MoSe2 monolayer in contact with TaSe2 was studied in r2SCAN+rVV10 with HSE06 band edges (remark: this method failed a lab check: a barrier's change between two contacts, against spectra), where its electron barrier equals 1.59 eV and its hole barrier equals 0.219 eV. Within r2SCAN with HSE06 band edges, HfGe2 on CdSe(10-10) (remark: this method failed a lab check: a barrier's change between two contacts on one III–V crystal; this method failed a lab check: a barrier's change between two nitrides or other such compounds on Si or Ge) is found to have an electron barrier of -0.477 eV and a hole barrier of 1.89 eV. substitutional Pt on the Ni site at the NiSi2(111)/Si(111) interface, type A orientation (1.95×10¹⁴ per cm²) was studied in HSE (remark: an idealized interface; the same calculation in r2SCAN failed its lab check), where its electron barrier equals 0.71 eV and its hole barrier equals 0.44 eV. Within HSE, Pt substituting for Al at the Al(001)/Si(001) interface (1.69×10¹⁴ per cm²) (remark: an idealized interface; the same calculation in r2SCAN failed its lab check) is found to have an electron barrier of 0.85 eV and a hole barrier of 0.30 eV.